Computed values

Compound & System & Method & Highest power factor over relaxation time (300 K) [×10¹⁰ W/(m K² s)] & Highest power factor over relaxation time (600 K) [×10¹⁰ W/(m K² s)] & Highest power factor over relaxation time (900 K) [×10¹⁰ W/(m K² s)] \\
\hline
chalcopyrite-type LiN$_{2}$P & valence-band holes & r²SCAN with spin–orbit coupling & 22 & 56 & 71 \\